{"compound": "La5O2NS4", "space_group": "C2/m", "system": "at 600 K", "method": "DFT (r2SCAN)", "lattice thermal conductivity [W/(m K)]": 1.6, "isotopically pure lattice thermal conductivity [W/(m K)]": 1.6, "lattice thermal conductivity in 100 nm grains [W/(m K)]": 1.3, "lattice thermal diffusivity [mm²/s]": 0.88, "isochoric heat capacity [MJ/(m³ K)]": 1.82, "heat capacity weighted anharmonic linewidth percent of frequency": 5.0}
{"compound": "defect chalcopyrite ZnGa₂Se₄", "system": "T = 300 K", "method": "DFT (r2SCAN)", "lattice thermal conductivity [W/(m K)]": 8.8, "isotopically pure lattice thermal conductivity [W/(m K)]": 9.1, "lattice thermal conductivity in 100 nm grains [W/(m K)]": 4.2, "lattice thermal diffusivity [mm²/s]": 5.4, "isochoric heat capacity [MJ/(m³ K)]": 1.62, "heat capacity weighted anharmonic linewidth percent of frequency": 0.69}
{"compound": "monoclinic P6 S18 Zn4", "space_group": "C2/m", "system": "sulfur-site arsenic, Wyckoff 4i, x = 0.4, y = 0, z = 0.12, growth conditions giving the defect its lowest formation energy", "method": "r2SCAN+rVV10 with HSE06 band edges", "formation energy with Fermi level at valence band top (charge +1) [eV]": 0.66, "formation energy with Fermi level at valence band top (charge 0) [eV]": 1.15, "formation energy with Fermi level at valence band top (charge -1) [eV]": 2.95}
{"compound": "rhombohedral C1 N3 Zr6(101̄4)", "space_group": "R3", "method": "r2SCAN+rVV10", "surface energy [J/m²]": 2.46}
{"compound": "tetragonal Hf1 Mg1 Pt1 Rh1", "space_group": "I4̄m2", "method": "DFT-PBEsol", "remark": "without LO-TO splitting", "highest zone-center phonon [cm⁻¹]": 310}
{"compound": "monoclinic C₆H₆Li₂O₆", "space_group": "C2/m", "method": "r2SCAN+rVV10", "formation energy [eV per atom]": -0.93}
{"compound": "B1 LiH", "system": "hydrogen vacancy defect", "method": "r2SCAN with HSE06 band edges", "transition level above valence band (+1/0) [eV]": 2.82, "transition level below conduction band (+1/0) [eV]": 1.15}
{"compound": "ZnInON", "space_group": "Pmc21", "system": "at 300 K", "method": "DFT (r2SCAN)", "lattice thermal conductivity within one 100 nm grain (a) [W/(m K)]": 16, "lattice thermal conductivity within one 100 nm grain (b) [W/(m K)]": 10, "lattice thermal conductivity within one 100 nm grain (c) [W/(m K)]": 12}
{"compound": "triclinic Ag1 Ce1 Cl8 Na2", "space_group": "P1̄", "method": "r2SCAN+rVV10", "Curie Weiss temperature [K]": -24}
{"compound": "rhombohedral Ca3 Cd1 Cl8", "space_group": "R3̄m", "method": "r2SCAN+rVV10", "field gradient Vzz (Ca) [×10²¹ V/m²]": 1.52, "field gradient's asymmetry (Ca)": 0.08, "quadrupole coupling size (Ca) [MHz]": 1.50, "highest NQR line (Ca) [MHz]": 0.322, "field gradient Vzz (Cd) [×10²¹ V/m²]": 2.79, "field gradient's asymmetry (Cd)": 0.00}
{"compound": "tetragonal Al2 Li1 Sb1 Te2", "space_group": "I4̄m2", "method": "G0W0 from r2SCAN", "calculated band gap by G0W0 [eV]": 2.48}
{"compound": "Tb3Ir3Ga8", "space_group": "Immm", "method": "DFT (r2SCAN)", "resistivity times mean free path along worst axis [×10⁻¹⁶ Ω m²]": 35.5}
{"compound": "4H-Ge(101̄1)", "system": "outermost layer Ge, subsurface Ge and Ge", "method": "DFT (r2SCAN)", "tensile surface stress averaged over directions [N/m]": 1.5}
{"compound": "BiNiIrO6", "space_group": "P42nm", "method": "r2SCAN+U", "bulk modulus [GPa]": 171}
{"compound": "orthorhombic Ag1 As1 K2", "space_group": "Cmcm", "method": "r2SCAN+rVV10", "energy above hull [meV/atom]": 0.0, "cohesive energy [eV/atom]": 2.51, "density [g/cm³]": 3.74}
{"compound": "RhPt7B3", "space_group": "Cm", "method": "DFT (r2SCAN)", "states at the Fermi level [per eV per atom]": 0.45}
{"compound": "monoclinic Cl9 Nb3 Rb2", "space_group": "C2/m", "system": "T = 600 K", "method": "r2SCAN+rVV10", "median free path (heat carriers) [nm]": 4.5, "median speed (heat carriers) [km/s]": 1.4, "median lifetime (heat carriers) [ps]": 2.9}
{"compound": "orthorhombic Bi2 O1 S2", "space_group": "Ibam", "method": "r2SCAN+rVV10", "volume [Å³ per atom]": 21.6}
{"compound": "ThCr2Si2-type LaCo2P2", "space_group": "I4/mmm", "system": "at 6 GPa", "method": "r2SCAN+rVV10", "magnetic moment [μB per atom]": 0.26, "lab value": "LaCo2P2 (I4/mmm) at ambient pressure: saturation moment per atom = 0.16 μB"}
{"compound": "tetragonal Cu2 Rh1", "space_group": "I4/mmm", "method": "DFT-PBEsol", "formation energy [eV per atom]": 0.08}
{"compound": "monoclinic O3 S1 Sr1", "space_group": "P2₁/m", "method": "DFT (r2SCAN)", "distance to the next valence band [eV]": 0.03}
{"compound": "rhombohedral Ag3 S8 Sc3 Zr1", "space_group": "R3̄m", "method": "DFT (r2SCAN)", "energy above hull [meV/atom]": 42, "cohesive energy [eV/atom]": 4.81, "density [g/cm³]": 4.33}
{"compound": "orthorhombic Ca1 O11 Ti5", "space_group": "Pnma", "method": "DFT (r2SCAN)", "energy above hull [meV/atom]": 1, "cohesive energy [eV/atom]": 6.70, "density [g/cm³]": 3.75}
{"compound": "rhombohedral Ga6 In8 Mg1", "space_group": "R3̄", "method": "DFT (r2SCAN)", "permittivity at 633 nm (ε1)": -28, "permittivity at 633 nm (ε2)": 28}
{"compound": "orthorhombic Au1 Rb1 Se2 Zn1", "space_group": "Cmme", "method": "r2SCAN+rVV10 shifted to the HSE06 gap", "refractive index at long wavelengths": 2.40, "electronic permittivity": 5.76, "refractive index at 589 nm": 2.58, "birefringence at long wavelengths": 0.168, "birefringence at 589 nm": 0.273, "onset of direct absorption at 1 per μm [eV]": 2.80}
{"compound": "C12H18O2S", "space_group": "C2", "method": "r2SCAN+rVV10 shifted to the HSE06 gap", "refractive index at 589 nm (at 3° from a)": 1.62, "refractive index at 589 nm (along b)": 1.70, "refractive index at 589 nm (nearly perpendicular to the ab plane)": 1.80}
{"compound": "rhombohedral Co4 Cu1 Ge5 Nb3 Ti2", "space_group": "R3m", "method": "DFT (r2SCAN)", "formation energy [eV per atom]": -0.51}
{"compound": "triclinic Ag2 Ca1 F6", "space_group": "P1̄", "method": "r2SCAN+rVV10", "nearest neighbours (Ag–F) [Å]": 2.08, "nearest neighbours (Ca–F) [Å]": 2.31}
{"compound": "tetragonal Al3 Ga4 Sr1", "space_group": "P4/mmm", "method": "DFT (r2SCAN)", "interband ε2 (3 eV)": 21, "interband ε2 (5 eV)": 4.6}
{"compound": "orthorhombic Ir1 O7 Pr3", "space_group": "Cmcm", "method": "DFT (r2SCAN)", "remark": "4f levels left out", "energy above hull [meV/atom]": 6, "density [g/cm³]": 7.70, "net moment without 4f moments [μB per formula unit]": 0.00, "formation energy with spin-orbit coupling [eV/atom]": -2.762}
{"compound": "CoSn", "space_group": "P6/mmm", "method": "DFT (r2SCAN)", "thermal pressure at 300 K (a) [MPa/K]": 3.6, "thermal pressure at 300 K (b) [MPa/K]": 3.6, "thermal pressure at 300 K (c) [MPa/K]": 3.4}
{"compound": "hexagonal B1 Ca1 Cu1", "space_group": "P6̄m2", "method": "LDA (VWN)", "density of states within about 0.2 eV of the Fermi level [states/eV per atom]": 0.737}